First-principles data

When Mg3CdS2Te2 (Pm) (-0.75% biaxial strain in the (001) plane) is calculated with r²SCAN, the unit-cell parameter a is 7.410 angstrom, the length of lattice vector b is 4.282 angstrom, the c-axis lattice parameter is 7.522 angstrom, the ρ is 3.717 g/cm³, the mean distance to the closest neighbouring atom is 2.541 angstrom and the shortest Te–neighbor distance in the first coordination shell is 2.717 angstrom.
We ran r²SCAN on Y5As2O10Br (C2/m) and found that its hole effective mass mh* at 2° from [100] is 2.4 m0, its effective hole mass along a direction tilted 2° from the normal to the a–b plane is 13 m0 and its effective mass of holes in the b direction is 14 m0.
When Al2MgSe4 (P-42m) is calculated with DD-RSH-CAM, the theoretical band gap Eg is 3.65 eV.
We ran r2SCAN, corrected for spin-orbit coupling on MgTe2O5 (Pbcn) and found that its E_form is -1.59 eV per atom.
When SnMgSe2 (R-3m) is calculated with r²SCAN, the zz component of the Mg electric-field-gradient tensor in its principal axis system is 0.21 ×10²¹ V/m², the EFG asymmetry parameter η at the Mg site is 0.00, the unsigned quadrupole coupling constant (QCC) of Mg is 1.01 MHz, the highest Mg NQR frequency is 0.303 MHz, the zz component of the Sn electric-field-gradient tensor in its principal axis system is 0.137 ×10²¹ V/m² and the EFG asymmetry parameter η at the Sn site is 0.00.
When NbSbO4 (Pna2_1) (at 600 K) is calculated with r²SCAN, the median mean free path of heat carriers is 1.8 nm, the thermal-conductivity-weighted median phonon group velocity is 2.1 km/s and the median phonon scattering time for heat-carrying modes is 1.1 ps.
When a neutral S monovacancy in SnCsS3 (P-1) (site 2i at 0.17 0.61 0.61, S-rich) is calculated with r2SCAN+rVV10, the E_f is 1.06 eV.
We ran r²SCAN on Ba2Pd4Ga3Si (P-4m2) and found that its first-neighbor distance r(Pd–Ga) is 2.54 angstrom, its first-neighbor distance r(Pd–Si) is 2.54 angstrom and its first-neighbor distance r(Ba–Ga) is 3.43 angstrom.
We ran r²SCAN on Ca4PtZn3 (Pmm2) and found that its superconducting Tc for a Coulomb pseudopotential of 0.10 is 0.46 K and its superconducting Tc for a Coulomb pseudopotential of 0.16 is 0.00 K.
We ran r²SCAN on Ga3PtY4 (Pmm2) and found that its modulus of rigidity is 32.0 GPa, its tensile modulus is 84.5 GPa, its transverse contraction ratio is 0.32, its ρ is 6.73 g/cm³, its bulk modulus (K) is 78.1 GPa and its universal elastic anisotropy index is 2.0.
We ran r2SCAN+U on RuFeLaSrO6 (Pc) and found that its elastic modulus c44 is 81.3 GPa, its elastic modulus c55 is 73.4 GPa, its elastic modulus c66 is 83.0 GPa, its elastic modulus c15 is -13.2 GPa, its elastic modulus c25 is 2.4 GPa and its elastic modulus c35 is 5.2 GPa.
We ran r²SCAN on ZnCuY2As2O2 (P-4m2) (at 600 K) and found that its frequency below which phonons contribute 50% of κL is 92 1/cm and its frequency below which phonons contribute 90% of κL is 463 1/cm.